crystal, space group, theory, result
Y4ZnSe3, #139, r²SCAN, cell volume V (Z = 2) 388.3 Å³
MnS6Br2, #12, r2SCAN+rVV10, volume of the conventional unit cell 429.8 Å³; number of formula units Z 2
Sn2Pt2S6TeSe, Cm, HSE06+D3(BJ), cell volume (24 atoms) 502.8 Å³
ThAl3, P63/mmc, r²SCAN, unit cell volume 169.6 Å³; number of formula units Z 2
Zr3C2N, I4/mmm, r²SCAN, conventional cell volume 152.9 Å³; number of formula units Z 2
LiAgAu2Cl8, #2, PBE+D3(BJ), volume of the unit cell (Z = 1) 280.0 Å³
YbGeP2, #156, GGA-PBEsol, volume of the conventional unit cell (4 atoms) 94.72 Å³
Bi2Te3, #166, CHGNet 0.3.0+D3(BJ) (machine-learned potential), "cell volume V (hexagonal axes, 15 atoms) 502.7 Å³"
Ru2InP, Pmmn, r²SCAN, unit cell volume (8 atoms) 127.4 Å³; volume per atom 15.92 Å³
hydrophilite (CaCl2), -, r²SCAN, volume of the conventional unit cell (6 atoms) 168.5 Å³; volume per atom 28.09 Å³
MgAlAsSe, #160, r2SCAN+rVV10, unit cell volume (hexagonal axes) 582.2 Å³; number of atoms in the cell 24; volume per atom 24.26 Å³
BaSrTiS4, #11, r²SCAN, unit cell volume (14 atoms) 383.5 Å³
LaPdBi2, #129, GGA-PBEsol, volume of the unit cell 210.9 Å³; number of atoms in the cell 8
Hf5CrRu4, Pmma, r²SCAN, cell volume V (Z = 2) 338.6 Å³
FeSb, #194, GGA-PBE, cell volume (4 atoms) 70.08 Å³
antifluorite Na2Te, -, r²SCAN, conventional cell volume 387.2 Å³; number of atoms in the cell 12